compound	space group	case	method	remark	formation energy ΔE_f with the Fermi level at the center of the bandgap [eV]
SnCdCuAgSe4	I-4	Se monovacancy (V_Se), in the growth limit that most favours this defect	r2SCAN+rVV10 with HSE06 band edges	further charges may be stable	1.68
Ca6K2Si4O15	P2/c	Li replacing Ca (Li_Ca), 2e (0, 0.7, 0.25), under optimal growth conditions for forming this defect	r2SCAN with HSE06 band edges	further charges may be stable	-0.54
SrCaC2O6	Pmc21	Cl replacing O (Cl_O), Wyckoff site 2b, x = 0.5, y = 0.15, z = 0.88, growth conditions minimizing the defect formation energy	r2SCAN with HSE06 band edges	further charges may be stable	3.19
Cd3ZnSe4	P-43m	Zn vacancy, in the growth that favours it most	r2SCAN+rVV10 with HSE06 band edges	-	1.68
ZnInPS	R3m	C on P's site, in the growth that favours it most	r2SCAN with HSE06 band edges	-	1.99
BaCa(CO3)2	P21/m	Cl on O's site, site 2e at 0.64 0.25 0.51, in the growth that favours it most	r2SCAN with HSE06 band edges	further charges may be stable	3.22
NbCu2AgSe4	P-42m	vanadium replacing Nb, in the growth limit that most favours this defect	r2SCAN+rVV10 with HSE06 band edges	-	0.17
ZnCd4Te5	R3m	Te monovacancy (V_Te), 3a (0, 0, 0.15), allowed μ_i giving the lowest defect ΔH_f	r2SCAN+rVV10 with HSE06 band edges	further charges may be stable	1.83